DFT results

Cd2ZnS2Te (space group Imm2) by vdW-DF2 => cell volume 351.3 Å³, number of formula units Z 2
tetragonal Sc2CoNiC (space group P4/mmm, tetragonal) by DFT (r2SCAN) => cell volume (5 atoms) 72.10 Å³
cubic TaMo7 (space group Im-3m, cubic) by r2SCAN-L => cell volume 257.0 Å³, number of formula units Z 2
tetragonal AgCu2SbS4 (space group I-42m, tetragonal) by hybrid DFT (HSE06) => cell volume 338.7 Å³, number of atoms in the cell 16, volume per atom 21.17 Å³
rhombohedral K4CdP2 (space group R-3m, rhombohedral) by PET-OMat-S (machine-learned potential) => cell volume (hexagonal axes, Z = 3) 773.7 Å³, volume per atom 36.84 Å³
BaTaSbO6 (space group P312) by MS2 => cell volume 142.6 Å³, number of atoms in the cell 9
orthorhombic In4GeSb2Se (space group Fmm2, orthorhombic) by r2SCAN+D3(BJ)-ATM => cell volume (Z = 4) 1026 Å³
orthorhombic Sc6Co2Ru3 (space group Immm, orthorhombic) by SOGGA => cell volume 365.5 Å³, number of formula units Z 2, volume per atom 16.61 Å³
HfMo (space group Cmme) by DFT (r2SCAN) => cell volume (Z = 4) 148.2 Å³, volume per atom 18.52 Å³
orthorhombic CoNiGeSi (space group Pmn21, orthorhombic) by PET-OMat-S (machine-learned potential) => cell volume 101.5 Å³, number of atoms in the cell 8, volume per atom 12.69 Å³
tetragonal B2NP (space group P-4m2, tetragonal) by optB88-vdW => cell volume (Z = 1) 35.80 Å³, volume per atom 8.949 Å³
monoclinic Zr2SiGe3 (space group C2, monoclinic) by PET-OMAD-S (machine-learned potential) => cell volume 207.5 Å³, number of formula units Z 2, volume per atom 17.29 Å³